Calculated properties

1. scandium hafnium niobium nitride (Sc2HfNbN4) (space group P2/m): r2SCAN meta-GGA D(E_F) with spin-orbit interaction 0.32 per eV per atom, cohesive energy per atom with spin-orbit coupling (SOC) 6.86 eV/atom
2. CuGePSe (space group Pca21): r2SCAN+rVV10 formation energy per atom -0.2 eV/atom